Computed values

## Cu$_{2}$NiPSe$_{4}$ (No. 1)
r2SCAN results
states at the Fermi level: 0.12 per eV per atom

## CsPdBr$_{3}$ (No. 12), +3% biaxial strain in the (100) plane
HSE06 results
calculated band gap: 2.61 eV

## Pd$_{2}$PtP (No. 62)
r2SCAN results
mean Bader charge (Pd): 0.04 e
mean Bader charge (Pt): -0.30 e
mean Bader charge (P): 0.21 e

## thorium nitride bromide (No. 129)
r2SCAN+rVV10 results
bulk modulus: 60 GPa

## Mn3Co4Ga (I4/mmm), (100) surface, 7.9 Å film
r2SCAN results
work function: 4.49 eV

## CsBe2(BO3)F2 (R32), at 300 K
r2SCAN results
frequency below which heat is carried in 100 nm grains (50%): 265 cm-1
frequency below which heat is carried in 100 nm grains (90%): 572 cm-1

## WC-type tungsten mononitride, +2% biaxial strain in the (10-10) plane
PBEsol results
lowest optical phonon at the zone centre (negative if imaginary): 428.9 cm⁻¹

## Nb$_{5}$AlP$_{2}$ (No. 140)
r2SCAN results
resistivity at 300 K: 34.0 μΩ cm

## LuZrSb (No. 139)
r2SCAN results
unscreened plasma energy of free electrons: 3.56 eV
least unscreened plasma energy over polarisations: 2.87 eV
lowest plasmon: 16.28 eV
sunlight absorbed by an opaque piece: 50 %
daylight through a 10 nm film: 33 %
width of hyperbolic range: 0.00 eV

## Mo$_{3}$NiB$_{3}$ (No. 63)
r2SCAN results
energy of formation: -0.51 eV per atom

## Rb2SiS4 (C2/m)
r2SCAN+rVV10 results
distance to the next valence band: 0.03 eV

## cadmium cyanamide (No. 166), Zn dopant on a Cd site, 1 in 8
SevenNet-l3i5 (machine-learned potential) results
substitution energy: -0.17 eV